Crystal & Space group & Case & Functional & Remark & Result \\
\hline
4H-carborundum & - & Al-Cl pair (Al_Si–Cl_C) & HSE06 & - & (+2/+1) level relative to the valence band maximum 2.18 eV; (+2/+1) level's depth below the conduction band minimum 0.96 eV; (+1/0) level relative to the valence band maximum 2.49 eV; (+1/0) level's depth below the conduction band minimum 0.65 eV; (0/-1) level relative to the valence band maximum 2.91 eV; (0/-1) level's depth below the conduction band minimum 0.23 eV \\
La3IrGa3Si2 & P-62m & - & r2SCAN & metallic, and in good metals electrons carry most of the heat & ratio of bulk modulus to shear modulus 1.95; longitudinal sound velocity vL 4.32 km/s; shear wave velocity 2.38 km/s; Debye-averaged speed of sound 2.66 km/s; Debye temperature θD 282 K; minimal lattice thermal conductivity (k_min) 0.64 W/(m·K) \\
lanthanum(111)/tantalum carbide (110) interface & - & - & r2SCAN+rVV10 & - & work of separation (WoS) 4.14 J/m²; work of adhesion (lesser of the work of separation and twice the metal surface energy) 1.70 J/m²; Young–Dupré contact angle 0 °; equilibrium interfacial distance d0 2.18 Å \\
hexagonal SrPt₃ZnB & No. 191 & - & r2SCAN & - & electronic density of states N(EF) with SO coupling 0.30 per eV per atom \\